Task: estimate the r2SCAN+rVV10 result for VCr3GaTe8 (R3m).
Answer: total magnetic moment 9.98 μB per formula unit

Q: What does r2SCAN give for Tl8CoO (R-3m)?
A: The total magnetic moment is 0.00 μB per formula unit.

Task: estimate the r2SCAN result for PbHfO3 (Pna21).
Answer: total magnetic moment 0.00 μB per formula unit

Task: estimate the r2SCAN+rVV10 result for MnPS3 (R-3).
Answer: total magnetic moment 0.00 μB per formula unit

Q: What does r2SCAN give for Ga2Pd6B (P21/c)?
A: The total magnetic moment is 0.00 μB per formula unit.

Q: What does r2SCANh give for SbB2O4F (P1)?
A: The total magnetic moment is 0.00 μB per formula unit.

Task: estimate the r2SCAN+rVV10 result for LiCuAsP3 (P-1).
Answer: total magnetic moment 0.00 μB per formula unit

Q: What does r2SCAN+rVV10 give for ZnEuGe (P63/mmc)?
A: The total magnetic moment is 7.0 μB per formula unit.

Q: What does r2SCAN+rVV10 give for Bi4Pd4Zr3 (Amm2)?
A: The total magnetic moment is 0.00 μB per formula unit.

Q: What does r2SCAN+rVV10 give for CdHgTe2 (Cmmm)?
A: The total magnetic moment is 0.00 μB per formula unit.

Q: What does PBEsol give for ScZr4AlSi2N (C2/m)?
A: The total magnetic moment is 0.00 μB per formula unit.

Task: estimate the LDA result for SnO2 (C2/m).
Answer: total magnetic moment 0.00 μB per formula unit

Q: What does r2SCAN give for Hf7BaAsO16 (P1) (remark: the magnetic order is undecided)?
A: The total magnetic moment is 1.0 μB per formula unit.

Task: estimate the r2SCAN+U+rVV10 result for Ti2SnO4 (Pmma) (remark: the magnetic order is undecided).
Answer: total magnetic moment 0.08 μB per formula unit

Q: What does PBEsol give for CoSrOSe (Cmcm) (remark: another spin order may be lower)?
A: The total magnetic moment is 2.60 μB per formula unit.

Q: What does r2SCAN give for Zn2SeS (P-4m2)?
A: The total magnetic moment is 0.00 μB per formula unit.

Q: What does r2SCAN give for RuAsP (P2/m)?
A: The total magnetic moment is 0.00 μB per formula unit.

Q: What does r2SCAN+U give for ScCoAg2F7 (Imma)?
A: The total magnetic moment is 0.00 μB per formula unit.

Q: What does r2SCAN+rVV10 give for In24Ba28OSe19 (Cm)?
A: The total magnetic moment is 0.00 μB per formula unit.

Task: estimate the r2SCAN result for RuSrO3 (Cmcm).
Answer: total magnetic moment 0.00 μB per formula unit

Q: What does HSE06 give for TiS3 (P21/m)?
A: The total magnetic moment is 0.00 μB per formula unit.

Q: What does r2SCAN give for NbCrBa2O6 (R-3m)?
A: The total magnetic moment is 0.00 μB per formula unit.

Q: What does HSE06+D3 give for IrSiTe3 (R-3)?
A: The total magnetic moment is 0.00 μB per formula unit.

Q: What does HSE06 give for LiNO3 (R-3c)?
A: The total magnetic moment is 0.00 μB per formula unit.